Calculated properties

NaCoMnGeO6 [P312] by r²SCAN => volume of the unit cell (10 atoms) 117.4 Å³
NaTiS2 [P-3m1] by r2SCAN-L => conventional cell volume (4 atoms) 71.57 Å³
As4S5 [P21/m] by PET-MAD-S 1.6+D3(BJ) (machine-learned potential) => unit-cell volume 454.7 Å³, number of formula units Z 2, volume per atom 25.26 Å³
Fe2Mo2O9 [R-3] by r2SCAN+U => volume of the unit cell (hexagonal axes, Z = 3) 835.4 Å³, volume per atom 21.42 Å³
Ag2PdSn [Pm] by PBE => volume of the conventional unit cell 146.2 Å³, number of formula units Z 2, volume per atom 18.28 Å³
Ga2AlIn2N5 [R3m] by PBEsol => volume of the unit cell (hexagonal axes) 383.6 Å³, number of atoms in the cell 30
Zn2GeO4 [Cmmm] by r²SCAN => unit cell volume 146.0 Å³, number of formula units Z 2, volume per atom 10.43 Å³
C18H18N4O10S2 [P-1] by r2SCAN+rVV10 => cell volume 495.0 Å³, number of atoms in the cell 52
Y4GaN5 [Pmn21] by r²SCAN => unit cell volume (Z = 8) 1125 Å³
MoNi3Zn2 [P4/mmm] by rev-vdW-DF2 => unit cell volume 73.23 Å³, number of formula units Z 1
Ba2RuRhSn2 [P-4m2] by PBEsol => unit cell volume (6 atoms) 167.0 Å³
InI [Cmcm] by PBEsol => unit cell volume (8 atoms) 277.0 Å³, volume per atom 34.62 Å³